Calculated properties

| Crystal | Symmetry | Case | Functional | Remark | Configurational energy relative to the ordered Cm structure containing 46% unlike pairs [meV per atom] |
|---|---|---|---|---|---|
| lead cadmium zinc selenide PbCd2ZnSe4 | P1, triclinic | ordering with P1 symmetry, 54% of pairs unlike | DFT (LDA) | doubtful: it includes the strain energy of another functional's geometry | -22.64 |